Calculated properties

formula	space group	system	method	remark	result	lab value
cubic thallium manganese chloride	-	-	RPBE	-	lattice constant a 5.165 Å	a = 5.02 Å (G0, cubic perovskite, 330 K)
Bi2FePdZr2	I-42d, tetragonal	-	DFT-r2SCAN	-	field gradient Vzz (Bi) -8.25 ×10²¹ V/m²; field gradient's asymmetry (Bi) 0.86; quadrupole coupling size (Bi) 84.2 MHz; highest NQR line (Bi) 13.2 MHz	-
B6HfO18Sr7	R-3, rhombohedral	niobium dopant on a hafnium site (Nb_Hf)	DFT-HSE06	-	transition level above valence band (+1/0) 3.14 eV; transition level below conduction band (+1/0) 2.98 eV; transition level above valence band (0/-1) 4.21 eV; transition level below conduction band (0/-1) 1.91 eV; transition level above valence band (-1/-2) 5.18 eV; transition level below conduction band (-1/-2) 0.94 eV	-
BaMgSe3Sr	Pnma, orthorhombic	600 K	r²SCAN+rVV10	-	median free path (heat carriers) 8.8 nm; median speed (heat carriers) 1.9 km/s; median lifetime (heat carriers) 4.4 ps	-
SeSn3Te2	P-3m1, trigonal	-0.5% strain applied along the [0001] axis	AM05	without LO-TO splitting	highest zone-center phonon frequency 145 cm⁻¹	-
ZrCu4ZnAl2	R-3m	-	DFT-r2SCAN	-	field gradient Vzz (Zr) -4.69 ×10²¹ V/m²; field gradient's asymmetry (Zr) 0.00; quadrupole coupling size (Zr) 20.0 MHz; highest NQR line (Zr) 5.99 MHz; field gradient Vzz (Zn) 0.80 ×10²¹ V/m²; field gradient's asymmetry (Zn) 0.00	-
Ba3O5Ti	I4/mcm, tetragonal	-	DFT-HSE06	-	calculated least direct gap 4.17 eV; calculated band gap with spin-orbit coupling 4.14 eV	-
V4Cr5Al	P4/mmm	-	DFT-r2SCAN	-	volume 13.1 Å³ per atom	-
AlF6Fr2Na	R-3m, rhombohedral	-	DFT-r2SCAN	-	mean Bader charge (Fr) 0.94 e; mean Bader charge (Na) 0.91 e; mean Bader charge (Al) 2.63 e; mean Bader charge (F) -0.90 e	-
AgOsTh2	P21/m, monoclinic	recoil-free γ-ray resonance absorption by osmium-189	DFT-r2SCAN	-	isomer shift against a source of ¹⁸⁹Ir (Os) -2.31 mm/s	-
Ca2O6TiZr	P21/c, monoclinic	-	DFT-r2SCAN	-	vibrational free energy (50 K) 62 meV/atom; vibrational free energy (100 K) 61 meV/atom; vibrational free energy (200 K) 53 meV/atom; vibrational free energy (298 K) 36 meV/atom; vibrational free energy (600 K) -50 meV/atom; vibrational free energy (1000 K) -222 meV/atom	-
C12H8MoN2O4Zn	P21/m, monoclinic	-	r²SCAN+rVV10 shifted to the HSE06 gap	-	refractive index at 589 nm (along b) 1.73; refractive index at 589 nm (at 26° from a) 2.12; refractive index at 589 nm (at 15° from c) 2.36	-